Computed values

crystal & space group & case & method & result \\
\hline
ZrW2O8 & P213 & neutral O vacancy, site 4a at 0.48 0.48 0.48, O-rich & r²SCAN & ΔE$_f$ without atomic relaxation 6.01 eV; total moment difference (final − initial) 2 μ_B \\
hexagonal YGaO3 & P63cm & neutral O vacancy, site 4b at 1/3 2/3 0.26, O-rich & r²SCAN & ΔE$_f$ without atomic relaxation 5.38 eV; total moment difference (final − initial) 0.0 μ_B \\
CaCo$_4$Cu$_3$O$_{12}$ & Im-3 & neutral vacancy on the copper sublattice, Cu-rich chemical potentials & r2SCAN+U & ΔE$_f$ without atomic relaxation 5.46 eV \\
stannite Cu2CdSiTe4 & I-42m & neutral Si vacancy, Si-rich & r2SCAN+rVV10 & ΔE$_f$ without atomic relaxation 2.20 eV \\
AlB2-type B$_2$Y & P6/mmm & neutral vacancy on the yttrium sublattice, Y-rich chemical potentials & r²SCAN & ΔE$_f$ without atomic relaxation 4.92 eV \\
MoS$_4$W & Amm2 & neutral vacancy on the sulfur sublattice, Wyck. 4d, frac. coords [0, 0.12, 0.33], S-rich regime & r2SCAN+rVV10 & ΔE$_f$ without atomic relaxation 3.31 eV; total moment difference (final − initial) 0.0 μ_B \\
CFe$_2$ & Pnnm & neutral vacancy on the iron sublattice, Fe-rich chemical potentials & r²SCAN & ΔE$_f$ without atomic relaxation 1.84 eV; total moment difference (final − initial) -2.2 μ_B \\
GaPdSc & Pnma & neutral vacancy on the scandium sublattice, Sc-rich chemical potentials & r²SCAN & ΔE$_f$ without atomic relaxation 3.23 eV; total moment difference (final − initial) 0.0 μ_B \\